compound  space group  method  result
Ti₃Ir₂NiGa₂Al  Amm2  SOGGA11  volume of the conventional unit cell 274.6 Å³; number of formula units Z 2; volume per atom 15.25 Å³
PtAl₄  I4/m  PET-OMAD-S (machine-learned potential)  volume of the conventional unit cell 151.3 Å³; number of atoms in the cell 10
Hf4CN3  C2/m  DFT-PBE  volume of the conventional unit cell (16 atoms) 190.2 Å³
TiO₂-II  Pbcn  Buckingham (force field)  volume of the conventional unit cell 120.1 Å³; number of atoms in the cell 12
TaGeSe₂  P6₃/mmc  SevenNet-l3i5 (machine-learned potential)  volume of the conventional unit cell (Z = 2) 177.4 Å³; volume per atom 22.18 Å³
Pt₃PdGe₂Si₂  Pm  DFT-PBEsol  volume of the conventional unit cell 123.5 Å³; number of formula units Z 1
GeS₂  Pmc2₁  r²SCAN+rVV10  volume of the conventional unit cell (12 atoms) 276.5 Å³; volume per atom 23.04 Å³
SrS₄O₁₃  C2/c  DFT-r2SCAN  volume of the conventional unit cell (Z = 4) 974.9 Å³; volume per atom 13.54 Å³
SrZnOSe  P6₃mc  DFT-r2SCAN  volume of the conventional unit cell (Z = 2) 165.3 Å³; volume per atom 20.66 Å³
delafossite AgScO2  R-3m  DFT-HSE06  volume of the conventional unit cell (hexagonal axes) 166.2 Å³; number of atoms in the cell 12
HfGe₂SiO₈  C2  MACE-MPA-0 (machine-learned potential)  volume of the conventional unit cell 433.8 Å³; number of atoms in the cell 24; volume per atom 18.08 Å³
fluorite-type PtAl₂  -  DFT-PBE  volume of the conventional unit cell (Z = 4) 211.0 Å³; volume per atom 17.58 Å³